Calculated properties

We ran DFT (r2SCAN) on CaCu$_4$Si$_3$ in P4/mmm and found that its unit cell volume is 121.0 Å³ and its number of formula units Z is 1.
When La2Y2Al3Ga in P-4m2 is calculated with DFT-PBEsol, the unit cell volume is 194.4 Å³ and the number of formula units Z is 1.